Simulation summary

With r2SCAN, we obtain for ScRh2Si3 in I4/mmm, No. 139 a real part of the dielectric constant at a wavelength of 633 nm of -1.5 and an imaginary part of the dielectric constant at a wavelength of 633 nm of 14.